First-principles data

Crystal & Space group & Method & Electrical conductivity per relaxation time σ/τ of the undoped material at 900 K [×10¹⁸ per Ω m s] \\
\hline
ZnSr2N2 & #139 & HSE06 with spin–orbit coupling & 0.00033 \\